1. Zr4ON3 [Cmmm]: r2SCAN ħω_p (intraband, unscreened) 6.00 eV, minimum unscreened plasma energy over polarizations 4.79 eV, energy of the lowest-lying plasmon 3.86 eV, energy width of the transparent range above the plasmon 0.00 eV, plasmonic figure of merit −ε′/ε″ at 633 nm 1.8, solar energy absorption of an opaque layer 21 %
2. CaMgSn [P4/nmm], at 600 K: r2SCAN median phonon MFP for thermal transport 12 nm, median v_g (heat carriers) 2.3 km s⁻¹, thermal-conductivity-weighted median phonon lifetime 5.6 ps
3. Li6Sn4S5 [C2/m, No. 12], (510)-oriented surface: r²SCAN+rVV10 surface energy per unit area 0.43 J m-2
4. Si(111) with an AlAsO4(0001) overlayer: r²SCAN+rVV10 shortest film–substrate distance 1.74 angstrom
5. CoGe [P6/mmm, No. 191]: r2SCAN mean atoms-in-molecules (AIM) basin volume for Co 11.1 Å³, mean atoms-in-molecules (AIM) basin volume for Ge 15.8 Å³
6. LaAg2Al2 [I4/mmm]: PET-OMat-S (machine-learned potential) volume 21.7 A^3/atom
7. BaGa2As [Cm, No. 8]: r²SCAN+rVV10 electron occupation of the 5p subshell per barium atom 5.9, DOS-weighted average of E − E_F over occupied Ba 5p states -13.94 eV, electron occupation of the 4s subshell per gallium atom 1.2, DOS-weighted average of E − E_F over occupied Ga 4s states -6.40 eV, electron occupation of the 4p subshell per gallium atom 2.2, electron occupation of the 4s subshell per arsenic atom 1.6
8. SrRh4As2 [P42/mnm, No. 136]: r2SCAN electrical resistivity at 300 K 26.0 μΩ·cm